HfAl4C4 in P63mc
functional: r²SCAN
density: 5.28 g/cm³
energy above competing phases: 21 meV/atom
cohesive energy: 6.09 eV/atom

orthorhombic Cu1 K5 O4 in Cccm
functional: r2SCAN+U
density: 2.69 g/cm³
energy above competing phases: 93 meV/atom

rhombohedral La2 O11 Ti4 in R-3c
functional: r²SCAN
density: 5.56 g/cm³
energy above competing phases: 70 meV/atom
cohesive energy: 6.87 eV/atom

orthorhombic Ge1 Hf1 Te4 in Cmc2_1
functional: vdW-DF-cx
density: 7.40 g/cm³
energy above competing phases: -5 meV/atom
experimental value: density 7.35 g/cm³ (orthorhombic, 113 K, X-ray density)

tetragonal H2 In1 Pr2 in I4/mmm
functional: r²SCAN
density: 6.50 g/cm³
energy above competing phases: -27 meV/atom
states at Fermi level: 0.26 per eV per atom

FeGa2S4 in C2/m
functional: rVV10
density: 3.969 g/cm³
mean distance to the nearest neighbour: 2.303 Å
lattice constant a: 6.277 Å
lattice constant b: 3.624 Å
lattice constant c: 11.90 Å
β of the conventional cell: 90.01 °

orthorhombic B3 Co1 Mn1 in Cmcm
functional: r²SCAN
density: 6.30 g/cm³
energy above competing phases: 26 meV/atom
cohesive energy: 5.57 eV/atom
states at Fermi level: 0.30 per eV per atom

orthorhombic Br1 F1 O1 Ti1 in Cmcm
functional: r2SCAN+rVV10
density: 3.75 g/cm³
energy above competing phases: 7 meV/atom
cohesive energy: 5.37 eV/atom

tetragonal Al3 Cr1 N32 Zr24 in I4/mmm
functional: r²SCAN
density: 6.29 g/cm³
energy above competing phases: 42 meV/atom
cohesive energy: 6.84 eV/atom
states at Fermi level: 0.16 per eV per atom

tetragonal Ga1 Ni8 in I4/mmm
functional: r²SCAN
density: 9.252 g/cm³
mean distance to the nearest neighbour: 2.453 Å
lattice constant a: 7.422 Å
lattice constant c: 3.514 Å
mean distance from the Ni site to its 12 nearest neighbours: 2.476 Å

trigonal Ag1 Pd2 Se3 in P-3m1
functional: r2SCAN+rVV10
density: 7.70 g/cm³
energy above competing phases: 5 meV/atom
cohesive energy: 3.67 eV/atom
states at Fermi level: 0.07 per eV per atom

tetragonal Au1 Ga1 Ti2 in P4/mmm
functional: r²SCAN
density: 9.25 g/cm³

monoclinic Au1 Cu1 Se5 Ta2 in Pm
functional: r2SCAN+rVV10
density: 8.45 g/cm³
energy above competing phases: 117 meV/atom
cohesive energy: 4.83 eV/atom
states at Fermi level: 0.23 per eV per atom

tetragonal Fe2 Ni9 Sb1 in P4/mmm
functional: r²SCAN
density: 9.20 g/cm³
energy above competing phases: 27 meV/atom
cohesive energy: 4.58 eV/atom
states at Fermi level: 0.55 per eV per atom

monoclinic Bi1 Eu1 O6 Sr2 in P2_1/c
functional: r²SCAN
density: 6.89 g/cm³
energy above competing phases: -35 meV/atom
cohesive energy: 4.97 eV/atom

monoclinic Ba1 S2 Sn1 in P2_1/c
functional: r2SCAN+rVV10
density: 4.62 g/cm³
energy above competing phases: -15 meV/atom
cohesive energy: 4.49 eV/atom
experimental value: density 4.6298 g/cm³ (monoclinic, from X-ray cell)

monoclinic Mo3 Rh4 in P2_1/m
functional: r²SCAN
density: 11.55 g/cm³
energy above competing phases: 20 meV/atom
cohesive energy: 5.72 eV/atom
states at Fermi level: 0.58 per eV per atom

rhombohedral O12 V6 W1 in R-3
functional: r²SCAN
density: 5.91 g/cm³
energy above competing phases: 56 meV/atom
cohesive energy: 6.23 eV/atom

hexagonal Si1 Ta2 in P6_222
functional: r²SCAN
density: 13.49 g/cm³
energy above competing phases: 6 meV/atom
cohesive energy: 7.47 eV/atom
states at Fermi level: 0.56 per eV per atom
experimental value: Si1 Ta2 (tetragonal, I4/mcm): density 13.54 g/cm³ (X-ray density)

amorphous Ge36As27P7Te30
functional: r2SCAN+rVV10
remark: a learned potential made the glass
density: 5.155 g/cm³
Young's modulus: 33.879 GPa
mean coordination: 3.093
mean bond length: 2.561 Å
formation energy: 0.089 eV/atom

cubic Cu1 Mg1 P7 in P2_13
functional: r²SCAN
density: 2.87 g/cm³
energy above competing phases: 92 meV/atom
cohesive energy: 3.46 eV/atom

amorphous Ge21Sb13Te66
functional: r2SCAN+rVV10
remark: a learned potential made the glass
density: 5.57 g/cm³

monoclinic As4 Fe1 Ni1 in P2_1/c
functional: r²SCAN
density: 7.23 g/cm³
energy above competing phases: 18 meV/atom
cohesive energy: 3.67 eV/atom
states at Fermi level: 0.16 per eV per atom
experimental value: Fe0.5Ni0.5As2 (alloy, loellingite, Pnnm): density 7.28 g/cm³

triclinic Ag1 Ta2 Te6 Y1 in P-1
functional: r2SCAN+rVV10
density: 7.69 g/cm³
energy above competing phases: 53 meV/atom
cohesive energy: 4.56 eV/atom
states at Fermi level: 0.38 per eV per atom